crystal & system & theory & remark & barrier to splitting gaseous N2 by a learned potential, which relaxed the structures [eV] & barrier to splitting adsorbed N2 by a learned potential, which relaxed the structures [eV] & transition-state energy for splitting N2 by a learned potential, which relaxed the structures [eV] & energy of N2's fragments side by side by a learned potential, which relaxed the structures [eV] \\
\hline
C15b Ni5Zr & (111)-oriented surface & PET-MAD, on structures that it relaxed and DFT didn't & on the second side of (111), nearest to Ni & 0.62 & 1.47 & 0.62 & -0.77 \\